First-principles data

Within r2SCAN, orthorhombic barium nickel phosphide (BaNi<sub>2</sub>P<sub>4</sub>) [Cmce] is found to have a total magnetic moment per formula unit of 0.00 μB. Within OFR2, ScRuCo2C [P4/mmm] (remark: other calculations of this phase find no net moment) is found to have a total magnetic moment per formula unit of 1.00 μB.